Simulation summary

K6PuO6 (R-3, rhombohedral) by r²SCAN+U => magnetic moment per atom 0.2 Bohr magnetons per atom
BaFe2O4 (Cmc21) by r²SCAN+U => maximum spin moment within an atomic sphere 3.67 μB, energy difference E_non-AM − E_AM between the most stable non-altermagnetic and altermagnetic orders -33 meV per magnetic atom; vs lab value: ordered moment 4.58 μB (for Fe)
tetradymite-type Bi2Te2Se (R-3m, rhombohedral) by r²SCAN+rVV10 => largest principal value of the r2SCAN BTE lattice thermal conductivity tensor at 300 K 2.44 W/(m K)
HfBe5 (P6/mmm, hexagonal) by r2SCAN meta-GGA => peak center of the strongest Raman line 473 1/cm